First-principles data

formula  space group  method  result
CaC2  P42/mnm  r2SCAN+rVV10  volume of the unit cell (6 atoms) 102.7 Å³; volume per atom 17.11 Å³
SrMnBi2  I4/mmm  PBE  volume of the unit cell (Z = 4) 484.5 Å³
LiInN  P6_3/mmc  r2SCAN  volume of the unit cell (Z = 4) 158.6 Å³
Ba2(TeO2)(TeO3)  Pm  r2SCAN  volume of the unit cell 186.6 Å³; number of atoms in the cell 9
Y3AlN  Pm-3m  LDA  volume of the unit cell 102.9 Å³; number of atoms in the cell 5
Be3In  P-6m2  PBEsol  volume of the unit cell (4 atoms) 52.95 Å³
LaRhS3  Pnma  PBE  volume of the unit cell 401.2 Å³; number of formula units Z 4; volume per atom 20.06 Å³
Hf3ZrO8  P-4m2  PBEsol  volume of the unit cell 131.9 Å³; number of formula units Z 1
Fe2Pt3Co  P4/mmm  PET-OMat-S (machine-learned potential)  volume of the unit cell (Z = 1) 82.87 Å³
Ag2Ge4O9  Pca2_1  r2SCAN  volume of the unit cell (Z = 4) 738.0 Å³
Na3LaNp2Se6  C2/m  r2SCAN+rVV10  volume of the unit cell (24 atoms) 649.7 Å³
polar orthorhombic zirconia  -  PET-OMat-S (machine-learned potential)  volume of the unit cell (Z = 4) 139.2 Å³